{"formula": "cubic antifluorite K₂IrCl₆", "xc": "r²SCAN+rVV10", "net spin moment (with spin-orbit coupling) [μB per formula unit]": 0.57}